Computed values

Formula & Symmetry & Functional & Result \\
\hline
KAg3Te2 & C2/m & PET-MAD-S 1.6+D3(BJ) (machine-learned potential) & unit-cell volume 645.5 Å³; number of atoms in the cell 24 \\
Ge$_3$P$_4$ & P6$_3$/m & PET-OMAD-S (machine-learned potential) & unit-cell volume 318.5 Å³; number of atoms in the cell 14 \\
LiNiAl$_2$ & Fm$\bar{3}$m & GGA-PBE & unit-cell volume (Z = 4) 205.6 Å³ \\
Li$_6$PbSi & R$\bar{3}$m & r²SCAN & unit-cell volume (hexagonal axes, 24 atoms) 394.3 Å³ \\
GdPaO$_4$ & I4$_1$/amd & HSE06 & unit-cell volume (Z = 4) 312.5 Å³ \\
HgCdAl$_4$O$_8$ & F$\bar{4}$3m & r²SCAN & unit-cell volume 596.4 Å³; number of formula units Z 4; volume per atom 10.65 Å³ \\
carbon diselenide & Pbcn & HSE06+D3 & unit-cell volume (Z = 4) 408.3 Å³ \\
Mg2HgSn2S5 & I4/mmm & GGA-PBE & unit-cell volume 434.9 Å³; number of atoms in the cell 20 \\